La2YRhO6 (P21/c) was studied in r²SCAN, where its εs equals 21.8.
The (100) surface of CaCr2O4 (Pnma) (ending in Ca over O) was studied in r²SCAN+U, where its γ_surf equals 1.75 J/m².
Within r²SCAN+rVV10, C12H16CaN12O16Rb2 (C2/m, monoclinic) is found to have a distance to the convex hull of 4 meV/atom, an atomisation energy per atom of 4.97 eV per atom and a ρ of 2.23 g/cm3.
Within r²SCAN, Pt8In2Sb (P4/mmm, tetragonal) is found to have an average volume per atom of 17.0 Å3/atom.
alpha-NbO2 (I41/a) was studied in r²SCAN, where its √⟨u²⟩ per Cartesian component for Nb at 0 K equals 0.032 angstrom and its √⟨u²⟩ per Cartesian component for O at 0 K equals 0.056 angstrom.
Within r²SCAN, Ta4MoAs4 (I4/m) is found to have an absorptive part ε2 of the interband dielectric function averaged from 800 to 2500 nm of 35.
Nb4MnC4 (I4/m) was studied in r²SCAN, where its modulus of rigidity (G) equals 138 GPa and its Young's modulus (Y) equals 337 GPa.
Cs2EuNb6Br18 (R-3, rhombohedral) was studied in r²SCAN+rVV10, where its modulus of rigidity (G) equals 14.3 GPa, its Young's modulus (Y) equals 36.0 GPa, its transverse contraction ratio equals 0.26, its ρ equals 5.17 g/cm3, its inverse volume compressibility equals 24.8 GPa and its universal anisotropy index A^U equals 0.60.
tetragonal pentatantalum trisilicide was studied in mBEEF, where its density of states within about 0.4 eV of the Fermi energy equals 0.352 states/eV per atom.
La2CuAlO6 (P21/c, monoclinic) was studied in r²SCAN+U, where its average volume per atom equals 11.7 Å3/atom.
PdPt3Al4 (R3) was studied in r²SCAN, where its spectral width of the hyperbolic regime equals 0.00 eV and its absorptive part ε2 of the interband dielectric function averaged from 800 to 2500 nm equals 27.
Within r²SCAN, Zn2MnPd2O8 (C2/m) (at 300 K) is found to have a 50% quantile of the κL-weighted phonon frequency distribution for a 100 nm grain size of 79 cm-1 and a 90% quantile of the κL-weighted phonon frequency distribution for a 100 nm grain size of 230 cm-1.